Computed values

PBEsol gives Ti₃Mg₂ (R-3m) (-1.6% biaxial strain parallel to (0001)) a magnetic moment per atom of 0.38 μB/atom.
r2SCAN+U gives Ca₂FeCrO₅ (Pnma) a magnetic moment per atom of 0.00 μB/atom.